Formula, Symmetry, Method, L*, CIE a*, CIELAB b*, Chroma in the CIE L*a*b* colour space
monoclinic Bi2 Zr1, "C2/m, no. 12", r2SCAN+rVV10, 76, -1, -2, 2
orthorhombic Ge1 Nb1 Ta2, "Cmcm, no. 63", r²SCAN, 78, 1, 0.00, 1
orthorhombic Hf1 Rh1 Zr2, "Cmcm, no. 63", r²SCAN, 81, 0.00, 4, 4
hexagonal In1 Mg1 Pt1, "P-62m, no. 189", r²SCAN, 88, -1, 8, 8
monoclinic Cs2 S2 Se3, "C2/m, no. 12", r2SCAN+rVV10, 56, -1, -1, 1
Sr2Pd3Bi, R-3m, r²SCAN, 81, -2, 7, 7
hexagonal Mn1 N1, "P63/mmc, no. 194", r²SCAN, 72, 0.00, 3, 3
Sr2PtSi3, Fmmm, r²SCAN, 66, 1, 0.00, 1